DFT results

- triclinic K3Ge(OH)S3·H2O in #2: r²SCAN per-atom electron population of the occupied K(3p) states 6.0, potassium 3p band centre (filled states only, valence band top at zero) -12.75 eV, per-atom electron population of the occupied Ge(4s) states 1.0, germanium 4s band centre (filled states only, valence band top at zero) -9.16 eV, per-atom electron population of the occupied Ge(4p) states 1.9, germanium 4p band centre (filled states only, valence band top at zero) -5.27 eV
- tetragonal CsK2UF8 (cesium potassium uranium fluoride) in #139: r²SCAN+U per-atom electron population of the occupied U(5f) states 2.3, uranium 5f band centre (filled states only, valence band top at zero) -2.23 eV, per-atom electron population of the occupied F(2p) states 5.5, fluorine 2p band centre (filled states only, valence band top at zero) -3.29 eV
- orthorhombic Ba3Al2P4 (barium aluminum phosphide) in #62: r²SCAN+rVV10 per-atom electron population of the occupied Ba(5p) states 6.0, barium 5p band centre (filled states only, valence band top at zero) -13.10 eV, per-atom electron population of the occupied Al(3p) states 1.9, per-atom electron population of the occupied P(3p) states 4.5, phosphorus 3p band centre (filled states only, valence band top at zero) -1.71 eV
- triclinic C12H18MnO14S2 in #2: r²SCAN+U+rVV10 per-atom electron population of the occupied Mn(3d) states 5.2, manganese 3d band centre (filled states only, valence band top at zero) -1.83 eV, per-atom electron population of the occupied H(1s) states 0.4, hydrogen 1s band centre (filled states only, valence band top at zero) -7.94 eV, per-atom electron population of the occupied C(2p) states 2.5, carbon 2p band centre (filled states only, valence band top at zero) -5.87 eV
- tetragonal La-Ni-Ir-Sn compound La2Ni3IrSn4 in #115: r²SCAN per-atom electron population of the occupied Ir(5d) states 8.1, centre of gravity of the occupied Ir 5d states with respect to the Fermi energy -2.64 eV, per-atom electron population of the occupied Sn(5s) states 1.4, centre of gravity of the occupied Sn 5s states with respect to the Fermi energy -7.83 eV, per-atom electron population of the occupied Sn(5p) states 2.8, centre of gravity of the occupied Sn 5p states with respect to the Fermi energy -3.06 eV
- tetragonal Ta-V-Rh compound Ta2VRh in #123: r²SCAN per-atom electron population of the occupied Ta(5d) states 3.9, centre of gravity of the occupied Ta 5d states with respect to the Fermi energy -2.67 eV, per-atom electron population of the occupied V(3d) states 4.0, centre of gravity of the occupied V 3d states with respect to the Fermi energy -1.59 eV, per-atom electron population of the occupied Rh(4d) states 8.2, centre of gravity of the occupied Rh 4d states with respect to the Fermi energy -3.71 eV
- W5MnIr6 in Immm: r²SCAN per-atom electron population of the occupied W(5d) states 4.9, centre of gravity of the occupied W 5d states with respect to the Fermi energy -3.34 eV, per-atom electron population of the occupied Mn(3d) states 5.6, centre of gravity of the occupied Mn 3d states with respect to the Fermi energy -2.75 eV, per-atom electron population of the occupied Ir(5d) states 7.9, centre of gravity of the occupied Ir 5d states with respect to the Fermi energy -3.68 eV
- tetragonal W-Mo-Cr compound W4MoCr5 in #123: r²SCAN per-atom electron population of the occupied W(5d) states 4.9, centre of gravity of the occupied W 5d states with respect to the Fermi energy -3.12 eV, per-atom electron population of the occupied Mo(4d) states 5.2, centre of gravity of the occupied Mo 4d states with respect to the Fermi energy -2.98 eV, per-atom electron population of the occupied Cr(3d) states 5.2, centre of gravity of the occupied Cr 3d states with respect to the Fermi energy -2.31 eV
- orthorhombic SrZnGe2 (strontium zinc germanide) in #63: r²SCAN per-atom electron population of the occupied Zn(3d) states 9.9, centre of gravity of the occupied Zn 3d states with respect to the Fermi energy -7.89 eV, per-atom electron population of the occupied Ge(4s) states 1.6, centre of gravity of the occupied Ge 4s states with respect to the Fermi energy -8.66 eV, per-atom electron population of the occupied Ge(4p) states 3.5, centre of gravity of the occupied Ge 4p states with respect to the Fermi energy -2.96 eV
- rhombohedral Y3Ag3ZrTe8 (yttrium silver zirconium telluride) in #166: r²SCAN+rVV10 per-atom electron population of the occupied Ag(4d) states 9.9, silver 4d band centre (filled states only, valence band top at zero) -3.86 eV, per-atom electron population of the occupied Y(4d) states 1.9, per-atom electron population of the occupied Zr(4d) states 2.6, zirconium 4d band centre (filled states only, valence band top at zero) -2.76 eV, per-atom electron population of the occupied Te(5s) states 1.8
- Cs2Am(AsO4)2 in I41/amd: r²SCAN per-atom electron population of the occupied Cs(5p) states 5.9, cesium 5p band centre (filled states only, valence band top at zero) -6.49 eV, per-atom electron population of the occupied Am(6d) states 1.3, americium 6d band centre (filled states only, valence band top at zero) -3.16 eV, per-atom electron population of the occupied Am(5f) states 5.8, americium 5f band centre (filled states only, valence band top at zero) -1.27 eV
- monoclinic La5O4F7 in #5: r²SCAN per-atom electron population of the occupied F(2p) states 5.5, fluorine 2p band centre (filled states only, valence band top at zero) -3.57 eV